Computed values

Compound & Space group & System & Method & Remark & Result \\
\hline
NbNi5Zn4 & P4/mmm & - & r²SCAN & - & Nb 4d projected DOS at the Fermi level (states/eV per Nb atom) 0.92; Ni 3d projected DOS at the Fermi level (states/eV per Ni atom) 0.43; Zn 3d projected DOS at the Fermi level (states/eV per Zn atom) 0.009 \\
tetragonal Al$_{2}$Ga$_{2}$Eu & No. 139 & - & r²SCAN & - & d$_{NN}$(Ga–Ga) 2.49 Å; NN Ga–Al separation 2.60 Å; NN Eu–Ga separation 3.27 Å \\
orthorhombic Pu$_{2}$CuBaN$_{4}$ & No. 63 & - & r²SCAN & - & Ba 5p orbital occupancy per atom 5.9; occupied Ba 5p band centre relative to E$_{F}$ -12.83 eV; Cu 3d orbital occupancy per atom 9.4; occupied Cu 3d band centre relative to E$_{F}$ -3.09 eV; Pu 6d orbital occupancy per atom 1.7; occupied Pu 6d band centre relative to E$_{F}$ -3.26 eV \\
TiFeCuGa & F-43m & - & r²SCAN & - & Ti 3d projected DOS at the Fermi level (states/eV per Ti atom) 1.11; Fe 3d projected DOS at the Fermi level (states/eV per Fe atom) 0.48; Cu 3d projected DOS at the Fermi level (states/eV per Cu atom) 0.21; Ga 4s projected DOS at the Fermi level (states/eV per Ga atom) 0.013; Ga 4p projected DOS at the Fermi level (states/eV per Ga atom) 0.27 \\
trigonal PbLiRbF$_{6}$ & No. 149 & - & GGA-PBEsol & - & volume per atom 17.7 Å³/atom \\
Ca2MgScSe4 & P2/m & - & r²SCAN & - & shear modulus G 40.9 GPa; E 101 GPa; ν 0.23; density 4.20 g/cm3; bulk modulus 62.8 GPa; universal anisotropy index A^U 0.31 \\
orthorhombic InNa$_{3}$K$_{2}$O$_{4}$ & No. 58 & - & r2SCAN shifted to the HSE06 gap & - & refractive index along the a axis at 589 nm 1.75; index of refraction along b at a wavelength of 589 nm 1.74; refractive index along the c axis at 589 nm 1.74 \\
orthorhombic AlFe$_{2}$YSr$_{2}$O$_{7}$ & No. 46 & - & r2SCAN+U & without LO-TO splitting & highest phonon wavenumber at q = 0 (without LO–TO splitting) 819 cm⁻¹ \\
CuFe2Se4 & Fd-3m & - & r²SCAN & - & density 5.95 g/cm3 \\
monoclinic GaSr$_{2}$SiP & No. 11 & substitutional Sn impurity at the Ga site & r2SCAN+rVV10 with HSE06 band edges & further charges may be stable & E(+/0) - E$_{VBM}$ 0.28 eV; E$_{CBM}$ - E(+/0) 0.16 eV \\
C-type GaP$_{3}$O$_{9}$(010) surface & No. 9 & - & r²SCAN & - & surface energy per unit area 1.80 J/m² \\
rhombohedral CdCs$_{4}$F$_{6}$ & No. 167 & - & r²SCAN & - & calculated band-gap energy 5.54 eV \\
monoclinic ThScMnO$_{5}$ & No. 7 & - & r2SCAN+U & - & volume per atom 12.3 Å³/atom \\
trigonal NpMgNaBr$_{6}$ & No. 163 & - & r2SCAN+rVV10 & - & conduction-band density-of-states effective mass 24 m0; effective conduction band density of states (300 K) 3e+21 cm⁻³; spacing of the two lowest conduction bands in the spin channel of the CBM 0.00 eV; energy offset to the CBM of the other spin channel 0.84 eV; effective mass (holes) 31 m0; m$_{dh}$* 11 m0 \\
monoclinic Al$_{2}$Zn$_{3}$Mg$_{2}$ & No. 12 & - & r²SCAN & - & ε$_{2}$ at 0.5 eV excluding the intraband (Drude) term 146; ε$_{2}$ at 0.75 eV excluding the intraband (Drude) term 94; ε$_{2}$ at 1 eV excluding the intraband (Drude) term 58; ε$_{2}$ at 1.25 eV excluding the intraband (Drude) term 37; ε$_{2}$ at 1.5 eV excluding the intraband (Drude) term 27; ε$_{2}$ at 2 eV excluding the intraband (Drude) term 32 \\
K2TeI6 & P21/c & - & HSE & - & high-frequency dielectric constant 5.07; optical index n 2.25; refractive index anisotropy (Δn) 0.022; reflectance R (hν < E$_{g}$) 0.148; electronic polarisability 50.9 Å³ per formula unit \\
Ta2NbS6 & C2/m & - & r2SCAN+rVV10 & - & NN Ta–S separation 2.39 Å; NN Nb–S separation 2.49 Å \\
tetragonal BiNi$_{4}$La$_{2}$Sb$_{3}$ & No. 115 & - & r²SCAN & - & plasma frequency ω$_{p}$ 3.46 eV; v$_{F}$,rms 4.78 ×10⁵ m/s; interconnect figure of merit ρλ 20.9 ×10⁻¹⁶ Ω m²; minimum plasma energy ħω_p 2.87 eV; ω$_{p}$,max 3.72 eV; resistivity scaling figure of merit ρλ for the best axis 17.7 ×10⁻¹⁶ Ω m² \\
monoclinic V$_{3}$Sb$_{4}$ & No. 12 & - & r²SCAN & - & D(E$_{F}$) with spin-orbit interaction 0.20 per eV per atom \\
Pd2BiTe & P-6m2 & - & G0W0 from r2SCAN & - & τ$_{e}$ at 2 eV (G₀W₀) 8.3 fs; inelastic mean free path (IMFP) of 2 eV electrons from G₀W₀ 5.7 nm; inelastic mean free path (IMFP) of 5 eV electrons from G₀W₀ 2.2 nm; G0W0 hole lifetime at 2 eV 7.4 fs; inelastic scattering length of holes at 2 eV in the G0W0 approximation 2.1 nm \\
trigonal ZrHfS$_{3}$Te & No. 164 & - & optB88-vdW & - & near-Fermi-level density of states (DOS, window half-width ≈ 0.4 eV) 0.277 states/eV per atom \\
monoclinic Sn$_{2}$In$_{5}$Mg$_{4}$ & No. 10 & 119Sn Mössbauer spectroscopy & r²SCAN & - & δ(Sn) relative to CaSnO$_{3}$ or SnO$_{2}$ 2.40 mm/s; electric quadrupole splitting at the tin nucleus -0.71 mm/s; EFG tensor eigenvalue V$_{zz}$ for Sn 8.31 ×10²¹ V/m²; Sn quadrupolar asymmetry parameter η$_{Q}$ 0.38 \\
monoclinic C$_{8}$H$_{13}$ClN$_{4}$O$_{3}$ & No. 5 & - & HSE & - & calculated smallest direct gap 5.88 eV; calculated band-gap energy (incl. SOC) 5.80 eV \\
monoclinic MgCa$_{2}$SrBr$_{8}$ & No. 10 & - & r2SCAN+rVV10 & - & E above hull 40 meV/atom; crystal binding energy relative to isolated atoms 3.81 eV/atom; density 3.64 g/cm3 \\
monoclinic TaLuPbSrO$_{6}$ & No. 4 & gap: HSE06, wavelength: 193, period: 100, width: 30, height: 150 & Meep, on r2SCAN with the gap of HSE06 & - & polarization extinction ratio (PER) of the wire grid at 193 nm 36.5 dB; pass-axis transmittance of the wire grid at 193 nm 22 % \\
tetragonal Rb$_{3}$TeF$_{8}$ & No. 121 & - & r²SCAN & - & electron mass m* in the basal (ab) plane 12 m0; conduction-band effective mass along c 5.0 m0 \\
AlN & - & O interstitial, under the most favorable growth conditions for the defect & r2SCAN with HSE06 band edges & - & formation energy (charge +2, Fermi level at VBM) 4.18 eV; formation energy (charge +1, Fermi level at VBM) 4.15 eV; formation energy (charge 0, Fermi level at VBM) 5.35 eV; formation energy (charge -1, Fermi level at VBM) 9.18 eV; formation energy (charge -2, Fermi level at VBM) 12.10 eV \\
orthorhombic Np$_{2}$NiLiS$_{5}$ & No. 36 & - & r²SCAN & - & D(E$_{F}$) with spin-orbit interaction 0.47 per eV per atom \\
YAg2In & I4/mmm & - & HSE & - & near-Fermi-level density of states (DOS, window half-width ≈ 0.4 eV) 0.292 states/eV per atom \\
rhombohedral HgSr$_{2}$I$_{4}$ & No. 166 & fixed Ca$_{2}$HgI$_{4}$ cell & r2SCAN+rVV10 & - & frequency of the lowest Γ-point optical mode (negative values denote imaginary frequencies) 20.74 cm⁻¹ \\
tetragonal AlHg$_{2}$AgTe$_{4}$ & No. 121 & face: (0 0 1) & r²SCAN & - & weighted surface energy of the Wulff shape 0.19 J/m²; area fraction of the dominant facet family in the Wulff shape 48 %; particle flatness (Wulff model) 1.57; elongation of the Wulff polyhedron 1; equilibrium morphology sphericity 0.88; 5 nm particle formation energy -0.262 eV/atom \\
cubic GeAs$_{4}$Se$_{8}$ & No. 216 & - & r2SCAN + SOC & The undoped crystal's own electrons and holes change the coefficient by 10 μV/K or more up to 10¹⁸ per cm³ at 600 K and up to 10¹⁹ at 900 K, and the second set's often at heavier doping and lower temperature too. Those values, of which some even have their sign reversed, hang on the gap, and on giving electrons and holes the same relaxation time. r2SCAN usually makes a gap too narrow. HSE06 gives these bands a gap of 0.85 eV & S$_{undoped}$(300 K) -454 μV/K; S$_{undoped}$(600 K) -233 μV/K; S$_{undoped}$(900 K) -166 μV/K \\